Computed values

Task: estimate the HSE06 with spin–orbit coupling result for free carriers (electrons) in SrIn₂N₂ in P6₃/mmc, #194.
Answer: Seebeck coefficient at 900 K and a carrier concentration of 1e+18 cm⁻³ -387 μV/K, Seebeck coefficient at 900 K and a carrier concentration of 1e+19 cm⁻³ -200 μV/K and Seebeck coefficient at 900 K and a carrier concentration of 1e+20 cm⁻³ -64 μV/K

Q: What does r²SCAN with spin–orbit coupling give for holes in Ag2S2O7 in P-1 (remark: The holes are so heavy that they may hop rather than move in bands, which the calculation assumes)?
A: The Seebeck coefficient at 900 K and a carrier concentration of 1e+18 cm⁻³ is 842 μV/K, the Seebeck coefficient at 900 K and a carrier concentration of 1e+19 cm⁻³ is 643 μV/K, the Seebeck coefficient at 900 K and a carrier concentration of 1e+20 cm⁻³ is 445 μV/K and the Seebeck coefficient at 900 K and a carrier concentration of 1e+21 cm⁻³ is 246 μV/K.

Task: estimate the r²SCAN with spin–orbit coupling result for electrons in NdZnPO in R-3m.
Answer: Seebeck coefficient at 900 K and a carrier concentration of 1e+18 cm⁻³ -730 μV/K, Seebeck coefficient at 900 K and a carrier concentration of 1e+19 cm⁻³ -533 μV/K, Seebeck coefficient at 900 K and a carrier concentration of 1e+20 cm⁻³ -335 μV/K and Seebeck coefficient at 900 K and a carrier concentration of 1e+21 cm⁻³ -144 μV/K

Task: estimate the r²SCAN with spin–orbit coupling result for free carriers (electrons) in C₈H₄K₂O₄ in P2₁/c, #14 (remark: The electrons are so heavy that they may hop rather than move in bands, which the calculation assumes).
Answer: Seebeck coefficient at 900 K and a carrier concentration of 1e+18 cm⁻³ -761 μV/K, Seebeck coefficient at 900 K and a carrier concentration of 1e+19 cm⁻³ -562 μV/K, Seebeck coefficient at 900 K and a carrier concentration of 1e+20 cm⁻³ -363 μV/K and Seebeck coefficient at 900 K and a carrier concentration of 1e+21 cm⁻³ -160 μV/K

Task: estimate the r²SCAN with spin–orbit coupling result for electrons in YbAuBi in P63mc (remark: The undoped crystal's own electrons and holes change the coefficient by 10 μV/K or more up to 10²¹ per cm³ at 300 K, up to 10²¹ at 600 K and up to 10²¹ at 900 K, and the second set's often at heavier doping and lower temperature too. Those values hang on the overlap, and on giving electrons and holes the same relaxation time. r2SCAN can close a real gap).
Answer: Seebeck coefficient at 900 K and a carrier concentration of 1e+18 cm⁻³ -96 μV/K, Seebeck coefficient at 900 K and a carrier concentration of 1e+19 cm⁻³ -96 μV/K, Seebeck coefficient at 900 K and a carrier concentration of 1e+20 cm⁻³ -95 μV/K and Seebeck coefficient at 900 K and a carrier concentration of 1e+21 cm⁻³ -86 μV/K

Task: estimate the HSE06 with spin–orbit coupling result for hole carriers in BaLaCuTeSe₂ in Cmcm, #63.
Answer: Seebeck coefficient at 900 K and a carrier concentration of 1e+18 cm⁻³ 629 μV/K, Seebeck coefficient at 900 K and a carrier concentration of 1e+19 cm⁻³ 432 μV/K, Seebeck coefficient at 900 K and a carrier concentration of 1e+20 cm⁻³ 244 μV/K and Seebeck coefficient at 900 K and a carrier concentration of 1e+21 cm⁻³ 95 μV/K

Task: estimate the r²SCAN with spin–orbit coupling result for free carriers (electrons) in KAuF₄ in I4/mcm, #140.
Answer: Seebeck coefficient at 900 K and a carrier concentration of 1e+18 cm⁻³ -827 μV/K, Seebeck coefficient at 900 K and a carrier concentration of 1e+19 cm⁻³ -629 μV/K, Seebeck coefficient at 900 K and a carrier concentration of 1e+20 cm⁻³ -430 μV/K and Seebeck coefficient at 900 K and a carrier concentration of 1e+21 cm⁻³ -230 μV/K

Task: estimate the r²SCAN with spin–orbit coupling result for hole carriers in CaCuScTe₂Se in Cmcm, #63 (remark: The undoped crystal's own electrons and holes change the coefficient by 10 μV/K or more up to 10¹⁸ per cm³ at 600 K and up to 10¹⁹ at 900 K, and the second set's often at heavier doping and lower temperature too. Those values hang on the gap, and on giving electrons and holes the same relaxation time. r2SCAN usually makes a gap too narrow. HSE06 gives these bands a gap of 0.84 eV).
Answer: Seebeck coefficient at 900 K and a carrier concentration of 1e+18 cm⁻³ 80 μV/K, Seebeck coefficient at 900 K and a carrier concentration of 1e+19 cm⁻³ 272 μV/K, Seebeck coefficient at 900 K and a carrier concentration of 1e+20 cm⁻³ 213 μV/K and Seebeck coefficient at 900 K and a carrier concentration of 1e+21 cm⁻³ 85 μV/K